Computed values

Formula  Space group  System  Functional  Result
ordered GaP₀.₄As₀.₂Sb₀.₄(100)  Imm2  8.1 Å film  MACE-MPA-0 (machine-learned potential)  surface energy 0.49 J/m2
rock-salt MnN  Fm-3m  -  r2SCAN  plasma frequency 6.20 eV; rms Fermi velocity 6.64 ×10⁵ m/s; resistivity times mean free path 8.79 ×10⁻¹⁶ Ω m²
SrSc₂In₃  P4/mmm  -  r2SCAN  field gradient Vzz (Sr) -3.10 ×10²¹ V/m²; field gradient's asymmetry (Sr) 0.00; quadrupole coupling size (Sr) 22.8 MHz; highest NQR line (Sr) 3.81 MHz; field gradient Vzz (Sc) 0.87 ×10²¹ V/m²; field gradient's asymmetry (Sc) 0.00
CaRhNiGa₂  I4̄m2  -  SevenNet-l3i5 (machine-learned potential)  energy of formation -0.58 eV/atom